Calculated properties

NaLiFe4O6 (P-3m1, No. 164) by GGA-PBE → unit cell volume (12 atoms) 121.8 Å³
Co2AlGe2 (P-3m1) by rSCAN → unit cell volume 66.20 Å³, number of formula units Z 1, volume per atom 13.24 Å³
PbMgIn4Te4I4 (P3m1) by r2SCAN+rVV10 → conventional cell volume (Z = 1) 515.6 Å³
PbSnO2 (P4mm, No. 99) by LDA → unit cell volume 69.80 Å³, number of atoms in the cell 4
Ta5W2 (R-3m, No. 166) by GGA-PBEsol → cell volume (hexagonal axes, Z = 3) 357.0 Å³, volume per atom 17.00 Å³
Y4Sb3Se (R-3m, No. 166) by r²SCAN → volume of the conventional unit cell (hexagonal axes) 681.8 Å³, number of atoms in the cell 24, volume per atom 28.41 Å³
YPd (Cmcm, No. 63) by r²SCAN → unit cell volume (8 atoms) 178.4 Å³, volume per atom 22.30 Å³
Na2MnP5O15 (P21/m, No. 11) by r2SCAN+U → unit cell volume 599.8 Å³, number of formula units Z 2
Cs3AuC4N4 (R3c, No. 161) by PET-OMat-S (machine-learned potential) → conventional cell volume (hexagonal axes, Z = 6) 1885 Å³
Rb2Cu2TiS4 (P42/mcm, No. 132) by r2SCAN+D4 → cell volume V (18 atoms) 409.1 Å³
BaRh2In2 (P4/nmm) by r²SCAN → conventional cell volume (Z = 2) 236.2 Å³
Hg3ZnS3Se (P3m1, No. 156) by MACE-MPA-0 (machine-learned potential) → unit cell volume (8 atoms) 208.9 Å³